When Pb6Se5 (space group C2/m) is calculated with r2SCAN+rVV10 (remark: metallic, and in good metals electrons carry most of the heat), the bulk over shear modulus is 2.39, the longitudinal sound speed is 2.80 km/s, the transverse sound speed is 1.45 km/s, the mean sound speed is 1.63 km/s, the Debye temperature is 156 K and the minimum lattice thermal conductivity is 0.33 W/(m K).

When Sr2MnSeO6 (space group I4/m) is calculated with DFT (r2SCAN) (remark: not the ground state), the lowest optical phonon at the zone centre (negative if imaginary) is -358.0 cm⁻¹.

We ran DFT (r2SCAN) on Pt3Ga2Ge (space group P21/m) and found that its mean Bader charge (Pt) is -0.75 e, its mean Bader charge (Ga) is 0.78 e and its mean Bader charge (Ge) is 0.69 e.

We ran hybrid DFT (HSE06) on NaTl3Mn2Br9 (space group P-3m1) and found that its calculated gap of one spin is 4.38 eV.

When holes in AgMgInSe3 (space group Cm) is calculated with HSE06 + spin-orbit coupling, the Seebeck coefficient at 300 K (doping 1e+18 per cm³) is 580 μV/K, the Seebeck coefficient at 300 K (doping 1e+19 per cm³) is 382 μV/K, the Seebeck coefficient at 300 K (doping 1e+20 per cm³) is 185 μV/K and the Seebeck coefficient at 300 K (doping 1e+21 per cm³) is 37 μV/K.

When the neutral point defect V_Te in rock-salt YTe (Te-rich) is calculated with r2SCAN+rVV10, the unrelaxed formation energy is 4.08 eV.

We ran DFT (r2SCAN) on a (010) slab of NiIrO4 (space group Cmmm) and found that its surface energy is 0.77 J/m².

We ran DFT (r2SCAN) on Nb2CP MAX phase and found that its plasma energy (a) is 5.0 eV and its plasma energy (c) is 5.4 eV.

When ZrCu5 (space group P6/mmm) is calculated with HISS+SOC, the density of states within about 0.2 eV of the Fermi level is 0.593 states/eV per atom.

We ran HSE06 + spin-orbit coupling on holes in BiSbS3 (space group Pnma) and found that its Seebeck coefficient at 600 K (doping 1e+18 per cm³) is 722 μV/K, its Seebeck coefficient at 600 K (doping 1e+19 per cm³) is 524 μV/K, its Seebeck coefficient at 600 K (doping 1e+20 per cm³) is 326 μV/K and its Seebeck coefficient at 600 K (doping 1e+21 per cm³) is 139 μV/K.

When C4Cl4S3 (space group P-1) is calculated with PBEsol+D3(BJ), the calculated band gap is 1.25 eV.

We ran hybrid DFT (HSE06) on CrAlF6 (space group P4/mmm) (UUD spin structure) and found that its largest spin moment on one atom is 2.377 μB and its energy relative to the parallel start is -16.95 meV per Cr atom.